Computed values

compound & symmetry & functional & remark & result \\
\hline
Ir2ZnAl & P42/mmc & GAM & - & unit cell volume 219.8 Å³; number of formula units Z 4; volume per atom 13.74 Å³ \\
tetragonal Sc4Ir8GaAl2Sn & P4/mmm, No. 123 & GGA-PBEsol & - & unit cell volume 242.6 Å³; number of formula units Z 1 \\
trigonal PbNi2F6 & P-31m, No. 162 & r2SCAN+U & - & unit cell volume (9 atoms) 127.4 Å³ \\
orthorhombic MnInSn & Pmmm, No. 47 & HSE & - & unit cell volume (6 atoms) 146.8 Å³; volume per atom 24.47 Å³ \\
monoclinic Nb2VCr21 & C2/m, No. 12 & MACE-MPA-0 (machine-learned potential) & - & unit cell volume 599.4 Å³; number of formula units Z 2 \\
monoclinic AuAsO4 & C2/c, No. 15 & r2SCAN+U & - & unit cell volume (24 atoms) 368.4 Å³ \\
tetragonal Sn5MgS6 & P4mm, No. 99 & r2SCAN+rVV10 & - & unit cell volume (Z = 1) 299.8 Å³ \\
orthorhombic Ti2TaAl3 & Pmmm, No. 47 & EAM (force field) & doubtful: it relaxed to a cell whose proportions differ from the given one's by over 8% & unit cell volume 105.8 Å³; number of atoms in the cell 6 \\